First-principles data

When LiGaGeO4 (I-4) is calculated with DFT (PBEsol), the cell volume (14 atoms) is 174.4 Å³. When trigonal InGa5As6 (P31m) is calculated with r2SCAN meta-GGA, the cell volume (12 atoms) is 283.5 Å³. We ran DFT (PBEsol) on monoclinic RuPtNi2Si4 (Pm) and found that its cell volume is 104.3 Å³ and its number of atoms in the cell is 8. We ran r2SCAN+rVV10 on LiAuIn2 (Fm-3m) and found that its cell volume is 305.8 Å³ and its number of formula units Z is 4. We ran r2SCAN meta-GGA on LaRhGe2Si (I4mm) and found that its cell volume (Z = 2) is 192.0 Å³ and its volume per atom is 19.20 Å³. When monoclinic LaYMn2Si2C (Cm) is calculated with r2SCAN meta-GGA, the cell volume is 247.9 Å³, the number of formula units Z is 2 and the volume per atom is 17.71 Å³. When monoclinic ZrSe2S (P2_1/m) is calculated with r2SCAN+rVV10, the cell volume is 182.0 Å³ and the number of atoms in the cell is 8. We ran r2SCAN+U on MgMn2(PO4)2 (C2) and found that its cell volume is 300.8 Å³ and its number of atoms in the cell is 26. We ran r2SCAN+rVV10 on orthorhombic NaAgC5O5·2H2O (Pbcm) and found that its cell volume (Z = 4) is 750.2 Å³. We ran r2SCAN+D3(BJ)-ATM+SOC on Al2Ru (Pmmm) and found that its cell volume is 82.35 Å³ and its number of atoms in the cell is 6. We ran GFN1-xTB (tight binding) on NbMo2WSe8 (Pmm2) and found that its cell volume is 226.9 Å³ and its number of atoms in the cell is 12. When tetragonal Rh3NiAl4 (P4/mmm) is calculated with optB88-vdW, the cell volume is 107.3 Å³ and the number of formula units Z is 1. We ran r2SCAN+rVV10 on monoclinic Sb2OF8 (C2/c) and found that its cell volume (44 atoms) is 569.4 Å³ and its volume per atom is 12.94 Å³. We ran r2SCAN meta-GGA on tetragonal Li3SbS4 (P-42_1c) and found that its cell volume (16 atoms) is 328.6 Å³ and its volume per atom is 20.54 Å³. When cubic TlAs (F-43m) is calculated with MACE-MPA-0 (machine-learned potential), the cell volume (8 atoms) is 248.4 Å³. When monoclinic ordered ScTaAl0.5Ga1.5Si2 (C2) is calculated with PET-OMAD-S (machine-learned potential), the cell volume is 382.2 Å³ and the number of atoms in the cell is 24.